Computed values

[r²SCAN] GaFe2Ti (P4/mmm) (remark: doubtful: it relaxed to a cell whose proportions differ from the given one's by over 8%): unit cell volume = 52.78 Å³, number of formula units Z = 1
[r²SCAN] GaRhHf (P-62m): conventional cell volume (9 atoms) = 149.1 Å³
[optB88-vdW] PtZn (Pm-3m): volume of the conventional unit cell = 29.52 Å³, number of atoms in the cell = 2
[GGA-PBE] HfZn2GeO6 (R3): cell volume V (hexagonal axes) = 326.4 Å³, number of atoms in the cell = 30, volume per atom = 10.88 Å³
[MACE-MPA-0+D3(BJ) (machine-learned potential)] ZnMg3Si4P8 (P1): unit-cell volume = 322.3 Å³, number of formula units Z = 1
[r2SCAN+rVV10] In2AsP (P-4m2): unit cell volume (4 atoms) = 107.1 Å³
[PET-OMat-S (machine-learned potential)] Al2Os2NdB (P4/mmm): cell volume V (Z = 1) = 99.88 Å³
[GGA-PBEsol] RuBiO3 (R3c): unit cell volume (hexagonal axes) = 353.6 Å³, number of formula units Z = 6
[r²SCAN] RuSr3O6 (P21/c): unit-cell volume = 291.0 Å³, number of atoms in the cell = 20
[GGA-PBEsol] TlPbCsBr6 (P312): unit cell volume (Z = 1) = 380.9 Å³
[r2SCAN+U] Cu12Mo3O16(SO4)5 (Pm): conventional cell volume (56 atoms) = 674.2 Å³
[GGA-PBEsol] STiO4 (Cmmm): volume of the unit cell (Z = 2) = 120.5 Å³
[r²SCAN] Ga2AuTi3 (P4/mmm): unit-cell volume = 95.34 Å³, number of atoms in the cell = 6, volume per atom = 15.89 Å³
[r2SCAN+U] manganese dioxide (C2/m): cell volume = 1436 Å³, number of formula units Z = 32, volume per atom = 14.96 Å³
[GGA-PBEsol] NaF3 (R-3m): unit-cell volume (hexagonal axes, 12 atoms) = 185.9 Å³
[r²SCAN] Nb2O (P-31m): volume of the unit cell (9 atoms) = 123.0 Å³, volume per atom = 13.67 Å³
[LDA] SnSi11 (P3m1): unit cell volume (12 atoms) = 246.2 Å³
[HISS] InAgSc (Pm): cell volume (3 atoms) = 63.15 Å³
[HSE] PtCoCd2N (P4/mmm): cell volume V = 75.88 Å³, number of atoms in the cell = 5
[SevenNet-0+D3(BJ) (machine-learned potential)] WHfSi2O8 (Imm2): volume of the unit cell (Z = 2) = 242.8 Å³
[r²SCAN] Sn12As2P7 (P-3m1): unit cell volume (Z = 1) = 497.5 Å³
[MACE-MPA-0 (machine-learned potential)] Sn2SrSi2 (P-3m1): conventional cell volume = 133.6 Å³, number of formula units Z = 1
[GGA-PBE] Al3WN4 (P2/m): unit cell volume = 73.71 Å³, number of atoms in the cell = 8, volume per atom = 9.213 Å³
[GGA-PBEsol] W2Hf2N3 (Imm2): cell volume = 164.6 Å³, number of atoms in the cell = 14